Simulation summary

Formula; Symmetry; Functional; Energy of formation [eV/atom]; expt.
Rb2SrCd2O4; C2/m, monoclinic; DFT (r2SCAN); -1.6; -
CeAm2N3; Immm, orthorhombic; DFT (r2SCAN); -1.4; -
Cu5Ag3; P4/mmm; DFT (r2SCAN); 0.1; -
CaF2; P42/mnm, tetragonal; DFT (r2SCAN); -4.2; CaF2 (Fm-3m): formation enthalpy -1219.6 kJ/mol
Li4GeO4; Cmcm, orthorhombic; DFT (r2SCAN); -2.1; -
NiCu2Al; I4/mmm, tetragonal; r²SCAN+rVV10; -0.3; -
Mn3Pt12Si; P4/mmm, tetragonal; DFT (r2SCAN); -0.5; -
In2Ga2AlP5; Imm2; DFT (r2SCAN); -0.5; -
SrAg4Zn; P-6m2; DFT (r2SCAN); -0.2; -
Y2Ni7; R-3m, rhombohedral; DFT (r2SCAN); -0.3; -
Sr4AuSn; C2/c, monoclinic; DFT (r2SCAN); -0.6; -
BeZn4Se3Te2; Imm2, orthorhombic; DFT (r2SCAN); -0.7; -